Computed values

1L-GaGeTe/1L-phosphorene was studied in r2SCAN+rVV10 with HSE06 band edges (remark: this method failed a lab check: barrier for holes), where its hole barrier from the lower sheet into the upper equals 0.00465 eV. Within r2SCAN+rVV10 with HSE06 band edges, 1L-PtSSe/1L-In2Se3-oct (remark: this method failed a lab check: barrier for holes) is found to have a hole barrier from the lower sheet into the upper of -0.799 eV.